Compound; Space group; Theory; Result
Na₃Tm₂BiS₆; C2/m, monoclinic; r2SCAN; "unit cell volume 541.7 Å³; number of formula units Z 2"
sulfur (S); P2₁/c, monoclinic; MACE-MPA-0+D3(BJ) (machine-learned potential); unit cell volume (36 atoms) 942.5 Å³
gallium antimonide (GaSb); Pa3̄, cubic; PET-OMAD-S (machine-learned potential); unit cell volume (Z = 8) 416.3 Å³
PbMgSeTe; R3m, rhombohedral; PBEsol; unit cell volume (hexagonal axes, Z = 3) 323.0 Å³
In₂Ga₂ScAlN₆; P1, triclinic; PET-OMat-S+D3(BJ) (machine-learned potential); unit cell volume (Z = 1) 156.4 Å³
FeSi2; Fm-3m; MS-B86bl; unit cell volume (Z = 4) 153.7 Å³
MgIn₂Sn₆; C2/m, monoclinic; r2SCAN; "unit cell volume 597.4 Å³; number of atoms in the cell 18; volume per atom 33.19 Å³"
LiScHfCoCu2Al3; Pm; HSE06; "unit cell volume 137.8 Å³; number of atoms in the cell 9; volume per atom 15.31 Å³"
A15 Fe; Pm-3n; SevenNet-l3i5 (machine-learned potential); "unit cell volume 91.94 Å³; number of atoms in the cell 8; volume per atom 11.49 Å³"
Ti₂CuNi₃Al₂; P4̄m2, tetragonal; HSE06; unit cell volume (8 atoms) 101.8 Å³
Mo2N; Pnnm; PBEsol; "unit cell volume 71.42 Å³; number of atoms in the cell 6"
Y₂Sc₆N; Fm3̄m, cubic; r2SCAN; unit cell volume (36 atoms) 864.7 Å³